DFT results

Within r²SCAN + spin-orbit coupling, valence-band holes in Ca₂ZrTiO₆ (calcium zirconium titanium oxide) in No. 14 is found to have a Seebeck coefficient at 600 K (doping 1e+18 per cm³) of 868 μV/K, a Seebeck coefficient at 600 K (doping 1e+19 per cm³) of 670 μV/K, a Seebeck coefficient at 600 K (doping 1e+20 per cm³) of 472 μV/K and a Seebeck coefficient at 600 K (doping 1e+21 per cm³) of 280 μV/K.
A vanadium atom occupying a Sn lattice site in MgHgSn₂P₄ (magnesium mercury tin phosphide) in No. 82 (site 2d at 0 0.5 0.75) was studied in HSE06, where its transition level above valence band (0/-1) equals 0.50 eV and its transition level below conduction band (0/-1) equals 0.84 eV.
Within r²SCAN+rVV10, C₁₃H₈BBr₉N₆Pd in No. 2 is found to have a field gradient Vzz (B) of -1.75 ×10²¹ V/m², a field gradient's asymmetry (B) of 0.16, a quadrupole coupling size (B) of 1.72 MHz and a highest NQR line (B) of 0.863 MHz.
Within r²SCAN + spin-orbit coupling, negative charge carriers (e⁻) in SrWN₃ (strontium tungsten nitride) in No. 1 (remark: The undoped crystal's own electrons and holes change the coefficient by 10 μV/K or more up to 10¹⁸ per cm³ at 900 K, and the second set's often at heavier doping and lower temperature too. Those values hang on the gap, and on giving electrons and holes the same relaxation time. r2SCAN usually makes a gap too narrow. HSE06 gives these bands a gap of 1.92 eV) is found to have a Seebeck coefficient at 900 K (doping 1e+18 per cm³) of -681 μV/K, a Seebeck coefficient at 900 K (doping 1e+19 per cm³) of -518 μV/K, a Seebeck coefficient at 900 K (doping 1e+20 per cm³) of -320 μV/K and a Seebeck coefficient at 900 K (doping 1e+21 per cm³) of -127 μV/K.